DFT results

Task: estimate the the study of a defect (r²SCAN, against HSE06's band edges) result for Mn on Al's site in monoclinic AlNbO4 in C2/m.
Answer: defect formation energy at mid-gap under the most favorable growth conditions -0.14 eV

Q: What does the study of a defect (r²SCAN, against HSE06's band edges) give for a substitutional cobalt impurity at the bismuth site in koechlinite (Bi<sub>2</sub>MoO<sub>6</sub>)?
A: The defect formation energy at mid-gap under the most favorable growth conditions is 1.89 eV.

Task: estimate the the study of a defect (r²SCAN, against HSE06's band edges) result for a substitutional antimony impurity at the sulfur site in MgBe<sub>2</sub>S<sub>3</sub> in Cc.
Answer: defect formation energy at mid-gap under the most favorable growth conditions 1.82 eV

Q: What does the study of a defect (r²SCAN, against HSE06's band edges) give for the beryllium interstitial in In<sub>4</sub>GeS<sub>4</sub> in Pa-3?
A: The defect formation energy at mid-gap under the most favorable growth conditions is 0.79 eV and the ΔE<sub>f</sub> of the interstitial (E<sub>F</sub> at mid-gap, μ of the pure element) is -0.21 eV.